formula  space group  system  functional  remark  electronic heat capacity coefficient γ [mJ/(mol K²)]
Zr3PtPdNiAl3  P-62c, #190  -  PBEsol+DMFT  -  9.108
SrCrNiP2  I-4m2  -  PBEsol+DMFT  -  10.375
MnH2  I4/mmm, #139  at 15 GPa  PBEsol+DMFT  not the ground state  12.024
RhNiZn2  I4/mmm, #139  -  PBEsol+DMFT  -  4.716